HSE06 run on Y7LaO12 (C2/c, #15), oxygen interstitial finished: E(+/0) - E_VBM = 0.49 eV, E_CBM - E(+/0) = 5.08 eV, E(0/2-) - E_VBM = 1.96 eV, E_CBM - E(0/2-) = 3.61 eV
HSE06 run on CaSrO2 (I41/amd, #141), nitrogen substitutional on oxygen finished: E(2+/0) - E_VBM = 1.25 eV, E_CBM - E(2+/0) = 3.77 eV, E(0/-) - E_VBM = 2.63 eV, E_CBM - E(0/-) = 2.39 eV
HSE06 run on Zn2CdTe3 (Cc, #9), tellurium-site vacancy, site 4a at 0.13 0.26 0.87 (remark: further charges may be stable) finished: E(2+/0) - E_VBM = 0.91 eV, E_CBM - E(2+/0) = 1.10 eV, E(0/2-) - E_VBM = 1.65 eV, E_CBM - E(0/2-) = 0.37 eV
DD-RSH-CAM run on V2Sr2O7 (C2/m, #12), oxygen-site vacancy, site 2c at 0 0 0.5 (remark: further charges may be stable) finished: E(2+/+) - E_VBM = 3.94 eV, E(+/0) - E_VBM = 6.72 eV